| Formula | Symmetry | Case | Functional | Remark | Result |
|---|---|---|---|---|---|
| cubic CaCu<sub>3</sub>Ga<sub>2</sub>Nb<sub>2</sub>O<sub>12</sub> | Pn-3, cubic | - | r2SCAN meta-GGA | - | shear modulus G 109 GPa; elastic modulus (E) 280 GPa; Poisson's ratio 0.29; calculated density 5.99 g/cc; modulus of hydrostatic compression 217 GPa; universal elastic anisotropy (A<sub>U</sub>) 0.03 |
| tetragonal SrNi<sub>2</sub>Al<sub>9</sub> | I4<sub>1</sub>/amd, tetragonal | - | r2SCAN meta-GGA | - | wavelength at the reflectance minimum 390 nm; reflectivity at the bottom of the spectral dip 59 % |
| NiAs-type TiS | - | (10-10) plane strained biaxially by -2.4%, remaining dimensions unchanged | MACE-MPA-0 (machine-learned potential) | - | lowest optical-branch frequency at the BZ center (negative for an imaginary mode) 226.4 cm⁻¹ |
| AgCuAl2Se4 | I-42m | at 300 K | r2SCAN meta-GGA | - | upper cut-off frequency enclosing 50% of the integrated spectral thermal conductivity κ(ω) 33 cm⁻¹; upper cut-off frequency enclosing 90% of the integrated spectral thermal conductivity κ(ω) 126 cm⁻¹ |
| guanajuatite (Bi<sub>2</sub>Se<sub>3</sub>) | - | hole-type charge carriers | HSE06 + SOC | - | Seebeck coefficient at 600 K and a carrier concentration of 1e+18 cm⁻³ 681 μV K⁻¹; Seebeck coefficient at 600 K and a carrier concentration of 1e+19 cm⁻³ 483 μV K⁻¹; Seebeck coefficient at 600 K and a carrier concentration of 1e+20 cm⁻³ 288 μV K⁻¹; Seebeck coefficient at 600 K and a carrier concentration of 1e+21 cm⁻³ 116 μV K⁻¹ |
| orthorhombic Pd<sub>14</sub>PtBi | Amm2, orthorhombic | - | r2SCAN meta-GGA | - | ρλ along the worst axis 18.1 ×10⁻¹⁶ Ω m²; spin polarization of the current 10 % |
| tetragonal YCo<sub>4</sub>Ge<sub>6</sub> | I-42m, tetragonal | - | r2SCAN meta-GGA | - | imaginary dielectric function ε<sub>2</sub> (interband only) at 0.5 eV 32; imaginary dielectric function ε<sub>2</sub> (interband only) at 0.75 eV 19; imaginary dielectric function ε<sub>2</sub> (interband only) at 1 eV 8.4; imaginary dielectric function ε<sub>2</sub> (interband only) at 1.25 eV 7.4; imaginary dielectric function ε<sub>2</sub> (interband only) at 1.5 eV 13; imaginary dielectric function ε<sub>2</sub> (interband only) at 2 eV 22 |
| FeF3 | Pm-3m | - | r2SCAN+U | - | electron occupation of the 3d subshell per iron atom 5.5; occupied Fe 3d band centre relative to the VBM -4.56 eV; electron occupation of the 2p subshell per fluorine atom 5.7; occupied F 2p band centre relative to the VBM -1.78 eV |
| Cu3O2F2 | P21/c | - | r2SCAN+U | - | theoretical bandgap energy 2.00 eV |
| orthorhombic Zn<sub>3</sub>CoO<sub>4</sub> | Pmn2<sub>1</sub>, orthorhombic | for T = 300 K | r2SCAN+U | - | lattice component of thermal conductivity (κ<sub>l</sub>) 41 W/(m K); isotope-pure lattice thermal conductivity (LTC) 44 W/(m K); κ<sub>L</sub> at 100 nm grain size 19 W/(m K); thermal diffusivity of the lattice 15 mm²/s; volumetric heat capacity at constant volume 2.79 MJ/(m³ K); heat-capacity-weighted relative anharmonic linewidth (% of phonon frequency) 0.73 |
| CaYNi2P2 | P-3m1 | - | r2SCAN meta-GGA | metallic, and in good metals electrons carry most of the heat | bulk-to-shear modulus ratio 1.86; longitudinal wave velocity 6.17 km/s; speed of sound (transverse waves) 3.45 km/s; mean acoustic wave velocity 3.84 km/s; Debye temperature T<sub>D</sub> 443 K; κ<sub>min</sub> 1.1 W/(m K) |
| 6H-Ba<sub>3</sub>GdRu<sub>2</sub>O<sub>9</sub> | - | - | r2SCAN meta-GGA | - | maximum phonon wavenumber 784 cm⁻¹; average phonon wavenumber 288 cm⁻¹; T<sub>D</sub> derived from the average phonon frequency 552 K; largest frequency gap in the phonon band structure 56 cm⁻¹; phonon zero-point energy E<sub>ZP</sub> 53.5 meV/atom; heat capacity per unit mass at constant volume and 298 K 0.337 J g⁻¹ K⁻¹ |